Compound & Space group & Case & Functional & Remark & Result & experiment \\
\hline
Sc(AsF6)F2 & P21/c & - & r²SCAN+rVV10 & - & density 3.07 g/cm³; energy above competing phases -3 meV/atom; cohesive energy 4.50 eV/atom & - \\
Zr5Sb3P & P63/mcm & - & r2SCAN meta-GGA & - & shear modulus 60.1 GPa; Young's modulus 154 GPa; Poisson ratio 0.28; density 7.49 g/cm³; hydrostatic bulk modulus 116 GPa; universal anisotropy index 0.20 & - \\
Ir₂Zn₁₁ & I4̄3m & - & r2SCAN meta-GGA & - & states at the Fermi level 0.29 per eV per atom & - \\
Y₃CSb & Cmmm & - & r2SCAN meta-GGA & - & plasma frequency 2.81 eV; rms Fermi velocity 3.93 ×10⁵ m/s; resistivity times mean free path 25.5 ×10⁻¹⁶ Ω m²; lowest plasma frequency 2.44 eV; highest plasma frequency 3.07 eV; resistivity times mean free path along best axis 21.9 ×10⁻¹⁶ Ω m² & - \\
La₃NiRh₂InSn₂ & Amm2 & 119Sn Mössbauer resonance & r2SCAN meta-GGA & - & isomer shift against CaSnO3 or SnO2 (Sn) 1.81 mm/s; quadrupole splitting (Sn) -0.77 mm/s; field gradient Vzz (Sn) 8.75 ×10²¹ V/m²; field gradient's asymmetry (Sn) 0.61 & - \\
HfZrVSe₆ & R3 & - & rVV10 & - & volume 24.2 Å³ per atom & - \\
scheelite-type sodium metaperiodate & - & - & r2SCAN meta-GGA & - & electron Frohlich coupling 3.03; electron polaron binding 126 meV; electron polaron mass 1.1 m_e; mean longitudinal polar phonon 40 meV & - \\
Zr₃Rh & Cmcm & - & r2SCAN meta-GGA & - & resistivity at 300 K (a) 59 μΩ cm; resistivity at 300 K (b) 120 μΩ cm; resistivity at 300 K (c) 93 μΩ cm & Zr3Rh (amorphous): resistivity 220 μΩ cm \\
BaSi(PO₄)₂ & C2/m & N on the O site, Wyckoff 8j, (x, y, z) = (0.02, 0.25, 0.33), defect E_f minimized over growth conditions & r²SCAN with HSE06 band edges & further charges may be stable & formation energy with Fermi level at valence band top (charge 0) 2.55 eV; formation energy with Fermi level at valence band top (charge -1) 5.37 eV & - \\
Cu2FeGeTe4 & I-42m & - & r²SCAN+rVV10 & - & energy above hull 39 meV/atom; cohesive energy 3.49 eV/atom; density 5.99 g/cm³; formation energy with spin-orbit coupling -0.072 eV/atom & - \\
MgYRh₂Sn₂ & P3̄m1 & - & HSE06 hybrid DFT & - & volume 19.9 Å³ per atom & - \\
In₂SSe₂ & R3m & - & GW (G0W0@r²SCAN) & - & calculated band gap 0.86 eV & - \\